DFT results

- Mg2HgCdS4 [I-42m]: DFT (r2SCAN) frequency of the strongest IR mode 343 1/cm, intensity of the strongest IR band 881 km/mol, ΣI_IR 2771 km/mol, ωLO,max 385 1/cm
- Ba4PbBr10 [Immm]: r²SCAN+rVV10 b-axis hole mass mh,b 1.2 m_e, m*h,∥c 1.3 m_e, mh* (∥ a) 1.4 m_e
- rhombohedral Ca3SiO5 [R3m], interstitial H: DD-RSH-CAM (remark: The perfect crystal gains by a distortion that a defect or a carrier set off in another calculation, so it is probably unstable at 0 K, and these numbers are for the undistorted form) transition level (-/+) above Ev 4.60 eV, transition level (-/+) below Ec 2.06 eV
- CsRb2CeCl6 [R3]: DFT (PBEsol) bulk elastic modulus 14 GPa
- Ba4ScWReO12 [R3m]: DFT (r2SCAN) hole effective mass in the ab plane 3.1 m_e, m*h,∥c 19 m_e
- Sr2GdBiO6 [P21/c], at 300 kelvin: DFT (r2SCAN) median phonon mean free path for heat conduction 37 nm, median group speed of heat-conducting phonon modes 2.7 km/s, median heat-carrier lifetime 12 ps
- Pd4Cu3Te [Fmmm]: DFT (r2SCAN) theoretical energy gap 0.0 eV
- dhcp La [P63/mmc], (10-10) slab, terminated by half a plane of La over La: DFT (r2SCAN) surface energy σ 0.8 J/m2